RbNa2AuO2 [Pnnm, No. 58] by DFT-r2SCAN -> square root of the per-axis mean-square displacement (MSD) of Rb at 298 K 0.154 Å, square root of the per-axis mean-square displacement (MSD) of Na at 298 K 0.137 Å, square root of the per-axis mean-square displacement (MSD) of Au at 298 K 0.110 Å, square root of the per-axis mean-square displacement (MSD) of O at 298 K 0.128 Å
Ba4GeP4 [P-43n] by r²SCAN+rVV10 -> square root of the per-axis mean-square displacement (MSD) of Ba at 298 K 0.109 Å, square root of the per-axis mean-square displacement (MSD) of Ge at 298 K 0.091 Å, square root of the per-axis mean-square displacement (MSD) of P at 298 K 0.108 Å
Sr5Ge2N6 [C2/c, No. 15] by DFT-r2SCAN -> square root of the per-axis mean-square displacement (MSD) of Sr at 298 K 0.108 Å, square root of the per-axis mean-square displacement (MSD) of Ge at 298 K 0.075 Å, square root of the per-axis mean-square displacement (MSD) of N at 298 K 0.101 Å
Mn3CrO6 [R-3, No. 148] by r²SCAN+U -> square root of the per-axis mean-square displacement (MSD) of Mn at 298 K 0.067 Å, square root of the per-axis mean-square displacement (MSD) of Cr at 298 K 0.055 Å, square root of the per-axis mean-square displacement (MSD) of O at 298 K 0.071 Å
CuP4Se4I [Cmce, No. 64] by r²SCAN+rVV10 -> square root of the per-axis mean-square displacement (MSD) of Cu at 298 K 0.136 Å, square root of the per-axis mean-square displacement (MSD) of P at 298 K 0.129 Å, square root of the per-axis mean-square displacement (MSD) of Se at 298 K 0.147 Å, square root of the per-axis mean-square displacement (MSD) of I at 298 K 0.151 Å
Li2TeO3 [C2/c, No. 15] by r²SCAN+rVV10 -> square root of the per-axis mean-square displacement (MSD) of Li at 298 K 0.121 Å, square root of the per-axis mean-square displacement (MSD) of Te at 298 K 0.092 Å, square root of the per-axis mean-square displacement (MSD) of O at 298 K 0.112 Å
ZnCrP2O7 [P-1, No. 2] by r²SCAN+U -> square root of the per-axis mean-square displacement (MSD) of Zn at 298 K 0.089 Å, square root of the per-axis mean-square displacement (MSD) of Cr at 298 K 0.089 Å, square root of the per-axis mean-square displacement (MSD) of P at 298 K 0.068 Å, square root of the per-axis mean-square displacement (MSD) of O at 298 K 0.095 Å
β-VO(SO4) [Pnma, No. 62] by r²SCAN+U -> square root of the per-axis mean-square displacement (MSD) of V at 298 K 0.071 Å, square root of the per-axis mean-square displacement (MSD) of S at 298 K 0.070 Å, square root of the per-axis mean-square displacement (MSD) of O at 298 K 0.103 Å